Calculated properties

crystal & symmetry & case & theory & remark & result & experimental value \\
\hline
CsAuP2S7 & C2/c & - & HSE06 & - & calculated band gap 2.41 eV & - \\
yavapaiite-type BaGe(PO4)2 & C2/m & Cl on O's site, site 4i at 0.32 0 0.88 & r²SCAN with HSE06 band edges & - & zero-phonon line for hole capture in charge state -1 4.07 eV; Franck–Condon shift for hole capture at charge -1 1.67 eV; average phonon energy for hole capture in charge state -1 64 meV; Huang–Rhys factor S (lower bound, hole capture, q = -1) 26.3; ΔE_b (classical, nonradiative hole capture, q = -1) 0.86 eV; emission peak energy for radiative hole capture in charge state -1 2.40 eV & - \\
IrPS & P213 & F replacing S & r²SCAN with HSE06 band edges & - & zero-phonon line for hole capture in charge state 0 1.97 eV; Franck–Condon shift for hole capture at charge 0 0.03 eV; emission peak energy for radiative hole capture in charge state 0 1.94 eV; FWHM at 300 K of the luminescence from hole capture by a centre of charge 0 0.09 eV & - \\
C2H8Li2N10O3 & P-1 & hole-type charge carriers & r²SCAN + SOC & The holes are so heavy that they may hop rather than move in bands, which the calculation assumes & peak thermoelectric power factor per relaxation time at 300 K 2.7 ×10¹⁰ W/(m K² s); peak thermoelectric power factor per relaxation time at 600 K 1.8 ×10¹⁰ W/(m K² s); peak thermoelectric power factor per relaxation time at 900 K 1.8 ×10¹⁰ W/(m K² s) & - \\
NaNiCo3O8 & C2/m & - & r²SCAN+U shifted to the HSE06 gap & - & calculated optical absorption onset relative to E_g 0.06 eV; threshold energy for direct absorption of 10 per micrometer 2.77 eV; direct contribution to the absorption coefficient at 589 nm 0.00 per μm; ideal solar conversion efficiency of a 0.5 micron thick PV cell without phonon-assisted absorption 9.0 % & - \\
AgScP2S6 & P-31c & As on S's site & r²SCAN+rVV10 with HSE06 band edges & - & zero-phonon energy for electron capture at a centre of charge 0 1.56 eV; reorganisation energy λ for electron capture by a centre of charge 0 0.36 eV; average phonon energy ⟨ħω⟩ for electron trapping at a defect of charge 0 34 meV; lower-bound Huang-Rhys factor for capture of an electron by the defect with charge 0 10.6; classical activation energy for non-radiative electron capture by a centre of charge 0 1.02 eV; free-to-bound emission peak (radiative electron capture, initial q = 0) 1.21 eV & - \\
Tl2Pt & I4/mcm & - & r2SCAN & - & Pt–Pt nearest-neighbor distance 2.82 Å; nearest-neighbour Pt–Tl distance 2.96 Å & - \\
Cu3Ni(OH)6Cl2 & R-3m & at 300 K & r²SCAN+U & - & frequency below which phonons contribute 50% of κ_L 58 cm^-1; frequency below which phonons contribute 90% of κ_L 142 cm^-1 & - \\
GaInFeMn & Pmmm & -3% biaxial strain parallel to (010), zero out-of-plane strain & PBEsol & - & lowest optical-branch frequency at the BZ center (negative for an imaginary mode) 124.4 cm^-1 & - \\
Ni8Co (301) & I4/mmm & outermost layer Ni8Co, subsurface Ni8Co & r2SCAN & - & mean in-plane tensile surface stress 2.2 N/m & - \\
CoLi2NaH6 & P-3m1 & - & r2SCAN & - & conduction-band effective mass 0.70 m₀ & - \\
Sn2CuBaSe4 & Cmcm & - & r²SCAN+rVV10 & - & Bader volume averaged over Ba sites 27.4 Å³; Bader volume averaged over Cu sites 14.3 Å³; Bader volume averaged over Sn sites 21.5 Å³; Bader volume averaged over Se sites 31.1 Å³ & - \\
PtFr2Sb2 (130) & Cmcm & - & r²SCAN+rVV10 & - & surface energy per unit area 0.27 J/m^2 & - \\
CaO & P63mc & - & HSE06 & - & threshold energy for strong absorption (10 per micrometer) 5.729 eV; spectral reflectance at 589 nm 7.387 %; refractive index at a wavelength of 589 nm 1.746; k at 589 nm 0.000; refractive index at a wavelength of 193 nm 2.374; k at 193 nm 0.237 & CaO (Fm-3m): refractive index 1.83 (at 589.3 nm, 293 K) \\
Y3CoZn & C2/m & - & r2SCAN & - & calculated band gap 0.00 eV & - \\
Rb3Sn2S2O8Cl3 & C2/m & - & r2SCAN & - & elastic stiffness constant C11 28.8 GPa; elastic stiffness constant C12 11.6 GPa; elastic stiffness constant C13 11.6 GPa; elastic stiffness constant C22 61.0 GPa; elastic stiffness constant C23 12.3 GPa; elastic stiffness constant C33 37.7 GPa & - \\